Simulation summary

## rutile HfO2
GGA-PBEsol results
unit-cell volume: 74.00 Å³
number of formula units Z: 2

## Ba2SiAl in R3m
PET-OMAD-S (machine-learned potential) results
unit-cell volume (hexagonal axes, 12 atoms): 425.7 Å³

## LiSiS in P-3m1
r²SCAN results
unit-cell volume (6 atoms): 112.0 Å³

## NiHI in P63/mmc
GGA-PBEsol results
unit-cell volume (6 atoms): 102.7 Å³

## Mn2AgSe3 in Cc
r2SCAN+rVV10 results
unit-cell volume (24 atoms): 594.0 Å³

## MoNbAs4 in P2/m
GGA-PBEsol results
unit-cell volume (12 atoms): 205.5 Å³

## In8N5P3 in P3m1
HSE results
unit-cell volume: 301.3 Å³
number of atoms in the cell: 16

## HfHgCO in P3m1
optB88-vdW results
unit-cell volume: 68.95 Å³
number of formula units Z: 1
volume per atom: 17.24 Å³